Calculated properties

Ge (110) on Ga2AsP (100) [zincblende (110)] | r²SCAN+rVV10 with HSE06 band edges (remark: not checked against measurements) | band offset VBM(Ge) − VBM(Ga2AsP) 0.82 eV | band offset CBM(Ge) − CBM(Ga2AsP) -0.27 eV
rhombohedral NiO7P2 (R-3, no. 148) | r²SCAN+U | elastic modulus c15 1.7 GPa
orthorhombic GaNi (Cmcm, no. 63), on the lattice of NbGa | r2SCAN meta-GGA | minimum optical phonon frequency ω_min at the Γ point (imaginary modes negative) 49.40 cm^-1
Ni3P (100) on RuAs2 (101) | r²SCAN+rVV10 (remark: this method failed a lab check: work of separation) | interfacial work of separation 2.94 J/m^2
rhombohedral Ga2MgSe4 (R-3m, no. 166) | r²SCAN+rVV10 | average on-site IFC (Mg) 93 N/m | average on-site IFC (Ga) 152 N/m | average on-site IFC (Se) 124 N/m
monoclinic In2STe2 (C2/m, no. 12) | r²SCAN with spin–orbit coupling | Seebeck coefficient at zero doping and T = 900 K -459 uV/K
a-Sb38Se62 | r²SCAN+rVV10 (remark: a learned potential made the glass; its conductivities tend to be high) | Cahill–Pohl κ_min at 300 K 0.28 W/(m K) | Cahill–Pohl κ_min(T → ∞) 0.28 W/(m K) | longitudinal acoustic velocity 2.34 km s⁻¹ | shear wave velocity 1.26 km s⁻¹
orthorhombic NiPdRuTa (Pmmm, no. 47) | r2SCAN meta-GGA | absorptive part of the interband relative permittivity at 3 eV 26 | absorptive part of the interband relative permittivity at 5 eV 8.1
D019 Ir3W, Fe_Ir, 1 in 18 | r2SCAN meta-GGA | lattice parameter a 5.496 Å | c-axis length 4.386 Å | average of the 12 shortest interatomic distances from the doping site 2.709 Å | relative change in volume per atom -0.642 %
monoclinic Cu2GeO3 (Cc, no. 9) | r²SCAN with spin–orbit coupling (remark: The undoped crystal's own electrons and holes change the coefficient by 10 μV/K or more up to 10¹⁸ per cm³ at 300 K, up to 10²⁰ at 600 K and up to 10²¹ at 900 K, and the second set's often at heavier doping and lower temperature too. Those values, of which some even have their sign reversed, hang on the gap, and on giving electrons and holes the same relaxation time. r2SCAN usually makes a gap too narrow. HSE06 gives these bands a gap of 1.53 eV) | σ/τ in the direction of maximum conductivity at zero doping and T = 300 K 0.012 ×10¹⁸ per Ω m s | σ/τ in the direction of maximum conductivity at zero doping and T = 600 K 0.66 ×10¹⁸ per Ω m s | σ/τ in the direction of maximum conductivity at zero doping and T = 900 K 3.1 ×10¹⁸ per Ω m s | second-largest principal value of intrinsic σ/τ at 300 K 0.0073 ×10¹⁸ per Ω m s | second-largest principal value of intrinsic σ/τ at 600 K 0.42 ×10¹⁸ per Ω m s | second-largest principal value of intrinsic σ/τ at 900 K 2.1 ×10¹⁸ per Ω m s
GaN, Zn_Ga, in the growth that favours it most | r²SCAN with HSE06 band edges (remark: further charges may be stable) | E_f(q = 0, EF = E_VBM) 2.57 eV | E_f(q = -1, EF = E_VBM) 3.13 eV
monoclinic Gd5O12V2 (C2, no. 5) | r²SCAN+U and HSE06 | frequency ω of the strongest infrared-active mode 282 cm^-1 | intensity of the strongest infrared line 3580 km/mol | ΣI_IR 19533 km/mol | highest polar longitudinal optical phonon frequency 775 cm^-1
monoclinic AsRhSb (P21/c, no. 14), Ge_As | HSE06 hybrid DFT | acceptor ionization energy (0/1-) 0.00 eV | (0/1-) acceptor level below the conduction band 0.59 eV
monoclinic SSeSn (P2/m, no. 10) | HSE06 hybrid DFT (remark: doubtful: it includes the strain energy of another functional's geometry) | ΔEf -0.2 eV/atom
Cu3Si (Pmm2) | r2SCAN meta-GGA | Cu-3d N(EF) per eV per Cu atom 0.088 | Si-3p N(EF) per eV per Si atom 0.28
tetragonal Ba6Bi3O2 (I4/mmm, no. 139) | r²SCAN, intrinsic part, bands filled at 300 K | σSH (r2SCAN, spin ∥ spin current) 86 ħ/e S/cm | spin Hall conductivity (r2SCAN) 149 ħ/e S/cm
hexagonal Fe3RhY2 (P63/mmc, no. 194) | r2SCAN meta-GGA | Y atomic magnetic moment μ(Y) -0.42 μB | Fe atomic magnetic moment μ(Fe) 2.84 μB | Rh atomic magnetic moment μ(Rh) 0.57 μB
Cd3Te2S (P3m1) | HSE06 hybrid DFT | total magnetic moment per atom 0.0 Bohr magnetons per atom
rhombohedral Ag3S3SeV (R3m, no. 160) | r²SCAN+rVV10 | elastic modulus c11 40.0 GPa | elastic modulus c12 19.9 GPa | elastic modulus c13 22.3 GPa | elastic modulus c33 28.3 GPa | elastic modulus c44 13.8 GPa | elastic modulus c14 6.3 GPa
SrBeSbH (P3m1) | r2SCAN meta-GGA | minimum optical phonon frequency ω_min at the Γ point (imaginary modes negative) 121.4 cm^-1 | ⟨ε∞⟩ 8.548 | orientationally averaged refractive index in the long-wavelength limit 2.924 | optical anisotropy Δn (ne − no) -0.332
skutterudite Co4Sb12Sr | r2SCAN meta-GGA | mean Bader effective charge QB of Sr 1.38 e | mean Bader effective charge QB of Co -0.20 e | mean Bader effective charge QB of Sb -0.05 e
rhombohedral FZr (R-3m, no. 166) | r²SCAN+rVV10 | Zr-4d N(EF) per eV per Zr atom 0.41 | F-2p N(EF) per eV per F atom 0.010
(101) orthorhombic SZr2 surface (Pnma, no. 62) | r²SCAN+rVV10 | work function 3.5 eV
tetragonal Fe3Rh (P4/mmm, no. 123) | r2SCAN meta-GGA | ΔEf -0.2 eV/atom